orthorhombic Ge1 Pt1 Se1 (space group Pca2_1) by DFT (PBEsol) => unit-cell volume (12 atoms) 218.6 Å³
Li2Ca3Mg4C6P5 (space group R3m) by r2SCAN meta-GGA => unit cell volume (hexagonal axes, 60 atoms) 1030 Å³
trigonal Al3 Ni2 Rh1 (space group P3m1) by mBEEF => conventional cell volume (Z = 1) 77.93 Å³, volume per atom 12.99 Å³
V3Cu (space group Cmmm) by SevenNet-l3i5 (machine-learned potential) => volume of the conventional unit cell (8 atoms) 105.4 Å³
monoclinic Co3 Ni8 Pd1 (space group C2/m) by HSE06 hybrid DFT (remark: doubtful: the cell isn't fully relaxed) => unit cell volume (24 atoms) 283.3 Å³
monoclinic In2 Li2 S1 Te3 (space group C2) by r²SCAN+rVV10 => unit cell volume 476.8 Å³, number of formula units Z 2, volume per atom 29.80 Å³
tetragonal Li2 Nb1 O6 Ta1 (space group P4/mmm) by MACE-MPA-0 (machine-learned potential) => unit cell volume 125.9 Å³, number of atoms in the cell 10, volume per atom 12.59 Å³
trigonal Al1 Si1 Te3 (space group P-31m) by r²SCAN+rVV10 => cell volume V (10 atoms) 291.6 Å³
tetragonal Mo1 Nb2 Ru1 (space group P4/mmm) by DFT (PBEsol) => cell volume 63.52 Å³, number of atoms in the cell 4
orthorhombic zinc silicon nitride by r2SCAN meta-GGA => unit cell volume 164.5 Å³, number of atoms in the cell 16
Zr3AsSe3 (space group Cm) by r2SCAN meta-GGA => unit cell volume 323.4 Å³, number of atoms in the cell 14
hexagonal C2 Ta1 Ti2 Zn1 (space group P6_3/mmc) by r2SCAN meta-GGA => volume of the unit cell 154.0 Å³, number of atoms in the cell 12, volume per atom 12.83 Å³